Q: What does r2SCAN with HSE06 band edges give for interstitial H in Cu2ZnSnS4 [I-42m] (remark: further charges may be stable)?
A: The transition level ε(+/-) measured from the VBM is 1.06 eV and the transition level ε(+/-) measured down from the CBM is 0.10 eV.

Task: estimate the hybrid DFT (HSE06) result for sulfur replacing fluorine in C32H22F10N2O6 [#2] (Wyckoff 2i, at 0.26 0.74 0.56 in direct coordinates).
Answer: transition level ε(+/0) measured from the VBM 0.76 eV, transition level ε(+/0) measured down from the CBM 2.78 eV, transition level ε(0/-) measured from the VBM 2.22 eV and transition level ε(0/-) measured down from the CBM 1.32 eV

Task: estimate the r2SCAN with HSE06 band edges result for Y on Ba's site in BaLa2In2O7 [P42/mnm].
Answer: transition level ε(+/-) measured from the VBM 3.82 eV and transition level ε(+/-) measured down from the CBM 0.26 eV

Q: What does DFT (r2SCAN) give for the aluminum vacancy neighboring beryllium replacing aluminum in wurtzite AlN (remark: Be_Al–v_Al can rearrange into a lower defect)?
A: The transition level ε(0/-) measured from the VBM is 0.86 eV, the transition level ε(-/2-) measured from the VBM is 1.83 eV and the transition level ε(2-/3-) measured from the VBM is 2.35 eV.

Task: estimate the hybrid DFT (HSE06) result for nitrogen replacing oxygen in Sr3CaO4 [#65] (Wyckoff position 4h (0.26, 0, 0.5)).
Answer: transition level ε(+/0) measured from the VBM 0.99 eV, transition level ε(+/0) measured down from the CBM 3.83 eV, transition level ε(0/-) measured from the VBM 2.48 eV and transition level ε(0/-) measured down from the CBM 2.33 eV

Task: estimate the hybrid DFT (HSE06) result for O vacancy in C22H24N4O4Zn [P-1] (site 2i at 0.12 0.82 0.14).
Answer: transition level ε(2+/0) measured from the VBM 0.64 eV and transition level ε(2+/0) measured down from the CBM 2.22 eV

Task: estimate the r2SCAN+rVV10 with HSE06 band edges result for interstitial hydrogen in stannite-type Cu2CdGeTe4.
Answer: transition level ε(+/0) measured from the VBM 0.67 eV and transition level ε(+/0) measured down from the CBM 0.02 eV

Task: estimate the r2SCAN with HSE06 band edges result for praseodymium replacing cadmium in Cd3BeS4 [#121] (at (0, 0, 0), Wyckoff 2a) (remark: 4f levels left out).
Answer: transition level ε(+/0) measured from the VBM 2.67 eV and transition level ε(+/0) measured down from the CBM 0.04 eV

Q: What does r2SCAN with HSE06 band edges give for O vacancy in hexagonal La2O3 [P-3m1] (site 2d at 1/3 2/3 0.65) (remark: further charges may be stable)?
A: The transition level ε(2+/+) measured from the VBM is 3.73 eV, the transition level ε(2+/+) measured down from the CBM is 1.56 eV, the transition level ε(+/0) measured from the VBM is 4.47 eV and the transition level ε(+/0) measured down from the CBM is 0.82 eV.

Task: estimate the r2SCAN with HSE06 band edges result for As on Se's site in ZnAlAsSe [R3m].
Answer: transition level ε(0/-) measured from the VBM 0.23 eV and transition level ε(0/-) measured down from the CBM 2.18 eV

Q: What does r2SCAN+rVV10 with HSE06 band edges give for gallium replacing tungsten in 2H-WSe2 (remark: further charges may be stable)?
A: The transition level ε(0/-) measured from the VBM is 0.57 eV and the transition level ε(0/-) measured down from the CBM is 0.93 eV.

Task: estimate the hybrid DFT (HSE06) result for phosphorus replacing sulfur in GeS2 [#122].
Answer: transition level ε(3+/+) measured from the VBM 0.41 eV, transition level ε(3+/+) measured down from the CBM 3.29 eV, transition level ε(+/0) measured from the VBM 0.78 eV, transition level ε(+/0) measured down from the CBM 2.92 eV, transition level ε(0/-) measured from the VBM 1.92 eV and transition level ε(0/-) measured down from the CBM 1.78 eV

Task: estimate the hybrid DFT (HSE06) result for Al on Si's site in stannite Cu2ZnSiTe4 [I-42m].
Answer: transition level ε(0/-) measured from the VBM 0.04 eV and transition level ε(0/-) measured down from the CBM 1.10 eV

Q: What does DFT (r2SCAN) give for aluminum replacing zirconium neighboring aluminum replacing zirconium in HfZrO4 [#7] (chemically ordered alloy) (remark: the host may rearrange around Al_Zr–Al_Zr(0))?
A: The transition level ε(0/2-) measured from the VBM is 0.77 eV.

Q: What does r2SCAN+rVV10 with HSE06 band edges give for bromine replacing selenium in SiSe2 [#14] (4e site (0.49, 0.19, 0.73))?
A: The transition level ε(+/0) measured from the VBM is 1.95 eV, the transition level ε(+/0) measured down from the CBM is 1.30 eV, the transition level ε(0/-) measured from the VBM is 2.10 eV and the transition level ε(0/-) measured down from the CBM is 1.14 eV.

Task: estimate the DFT (r2SCAN) result for Al on Si's site next to interstitial Na in α-quartz SiO2 [P3221] (remark: the host may rearrange around Al_Si–Na_i(-2); some electrons of Al_Si–Na_i(-2) may be the host's own).
Answer: transition level ε(0/2-) measured from the VBM 6.63 eV

Q: What does r2SCAN with HSE06 band edges give for gallium replacing titanium in Al4TiO8 [#12] (remark: further charges may be stable)?
A: The transition level ε(0/-) measured from the VBM is 1.60 eV and the transition level ε(0/-) measured down from the CBM is 2.57 eV.

Q: What does hybrid DFT (HSE06) give for Bi on Pb's site in PbB4O7 [Pmn21] (remark: further charges may be stable)?
A: The transition level ε(+/0) measured from the VBM is 4.16 eV, the transition level ε(+/0) measured down from the CBM is 1.46 eV, the transition level ε(0/-) measured from the VBM is 4.89 eV and the transition level ε(0/-) measured down from the CBM is 0.74 eV.

Q: What does hybrid DFT (HSE06) give for interstitial zinc in Zn2WO4 [#15] (remark: further charges may be stable)?
A: The transition level ε(2+/0) measured from the VBM is 1.07 eV and the transition level ε(2+/0) measured down from the CBM is 0.80 eV.

Q: What does r2SCAN+rVV10 with HSE06 band edges give for Li on Cd's site in AgCd2InSe4 [I-42m]?
A: The transition level ε(0/-) measured from the VBM is 0.07 eV and the transition level ε(0/-) measured down from the CBM is 1.13 eV.

Task: estimate the hybrid DFT (HSE06) result for the germanium vacancy in BeGeN2 [#33] (remark: further charges may be stable).
Answer: transition level ε(2-/3-) measured from the VBM 2.85 eV, transition level ε(2-/3-) measured down from the CBM 2.18 eV, transition level ε(3-/4-) measured from the VBM 3.48 eV and transition level ε(3-/4-) measured down from the CBM 1.54 eV

Q: What does r2SCAN+rVV10 with HSE06 band edges give for nitrogen replacing tellurium in KLaTe2 [#166]?
A: The transition level ε(2+/+) measured from the VBM is 0.02 eV, the transition level ε(2+/+) measured down from the CBM is 2.18 eV, the transition level ε(0/-) measured from the VBM is 0.36 eV and the transition level ε(0/-) measured down from the CBM is 1.85 eV.

Task: estimate the hybrid DFT (HSE06) result for Sb on Se's site in Rb4Th2(P2Se6)3 [P-1] (site 2i at 0.11 0.27 0.83).
Answer: transition level ε(+/0) measured from the VBM 1.25 eV, transition level ε(+/0) measured down from the CBM 1.08 eV, transition level ε(0/-) measured from the VBM 1.29 eV and transition level ε(0/-) measured down from the CBM 1.04 eV

Task: estimate the r2SCAN with HSE06 band edges result for nickel replacing niobium in Sr4AlNbO8 [#14].
Answer: transition level ε(+/0) measured from the VBM 0.95 eV, transition level ε(+/0) measured down from the CBM 3.66 eV, transition level ε(0/-) measured from the VBM 1.03 eV, transition level ε(0/-) measured down from the CBM 3.57 eV, transition level ε(-/2-) measured from the VBM 2.56 eV and transition level ε(-/2-) measured down from the CBM 2.05 eV